Simulation summary

When triclinic MnGa7Ta8F48 (No. 1) is calculated with r²SCAN, the bulk modulus K is 8 GPa.
When Si on Hf's site next to a vacancy of O in HfO2 (Pca21) is calculated with HSE, the net spin moment at charge -4 is 0 μ_B.
When cubic Mo3Fe (No. 223) is calculated with r²SCAN, the magnetization M is 0.63 Bohr magnetons per atom.
When rhombohedral Tl2PbBeCl6 (No. 146) is calculated with r2SCAN+rVV10, the in-plane electron effective mass m*ab is 2.2 m_e and the electron mass parallel to the c-axis is 1.6 m_e.
When fluorite-type CoSi2 (Fm-3m) (+2.25% shear strain between [110] and [001]) is calculated with HSE, the lowest zone-center optical phonon frequency (negative if imaginary) is 333.6 cm^-1.
We ran r2SCAN+U on monoclinic Ca6Co5O15 (No. 5) and found that its mh* (15° from c*) is 12 m_e and its hole mass 15° off the a-axis is 15 m_e.
When rhombohedral CaHf2Ni9 (No. 166) is calculated with r²SCAN, the maximum ρλ over the transport axes is 20.1 ×10⁻¹⁶ Ω m² and the transport spin polarization is -6 %.
When orthorhombic Ta3Nb2B6 (No. 65) is calculated with r²SCAN, the Ta 5d electron count per atom (filled states) is 3.9, the DOS-weighted average of E − EF over occupied Ta 5d states is -3.86 eV, the Nb 4d electron count per atom (filled states) is 4.2, the DOS-weighted average of E − EF over occupied Nb 4d states is -3.54 eV, the B 2p electron count per atom (filled states) is 2.5 and the DOS-weighted average of E − EF over occupied B 2p states is -5.34 eV.
We ran r²SCAN on a crystalline NbYC2/a-Al2O3 stack, with 4.5 interfacial O atoms per nm² (remark: a learned potential made the glass) and found that its vacuum WF of the gate electrode with the dielectric removed is 4.102 eV.
We ran r²SCAN on Li3SrVN3 (R-3) and found that its V–N nearest-neighbor distance is 1.78 Å, its Li–N nearest-neighbor distance is 2.05 Å and its Sr–N nearest-neighbor distance is 2.65 Å.
We ran r2SCAN+rVV10 on C5H7CdCl2N3O3 (P-1) and found that its average QTAIM atomic volume of Cd is 15.8 Å³, its average QTAIM atomic volume of C is 7.6 Å³, its average QTAIM atomic volume of O is 16.9 Å³, its average QTAIM atomic volume of N is 14.0 Å³, its average QTAIM atomic volume of H is 3.3 Å³ and its average QTAIM atomic volume of Cl is 32.8 Å³.
When MnRuO4 (I41md) (at 600 K) is calculated with r2SCAN+U, the frequency at 50% cumulative lattice thermal conductivity for 100 nm grains is 130 cm^-1 and the frequency at 90% cumulative lattice thermal conductivity for 100 nm grains is 268 cm^-1.
When perovskite NdMnO3 is calculated with r2SCAN+U, the conduction-band density-of-states effective mass is 1.3 m_e, the NC (300 K) is 3.8e+19 cm^-3, the energy offset of the next same-spin conduction band is 1.05 eV, the absolute energy difference between the majority- and minority-spin conduction band edges is 2.07 eV, the hole effective mass is 2.3 m_e and the mh* (DOS) is 2.6 m_e.
We ran r²SCAN on rhombohedral WPd2Au (No. 166) and found that its W 5d projected DOS at the Fermi level (states/eV per W atom) is 1.46, its Pd 4d projected DOS at the Fermi level (states/eV per Pd atom) is 0.76 and its Au 5d projected DOS at the Fermi level (states/eV per Au atom) is 0.13.
We ran r²SCAN on monoclinic Ca2Pt2In3Sn (No. 8) and found that its volume-normalized absorption cross section of a small nanosphere in water (400–700 nm) is 17 μm²/μm³ and its volume-normalized absorption cross section of a small nanosphere in water (700–1350 nm) is 6.3 μm²/μm³.
We ran r²SCAN on cubic Sc2ZnIn (No. 225) and found that its magnetization M is 0.04 Bohr magnetons per atom.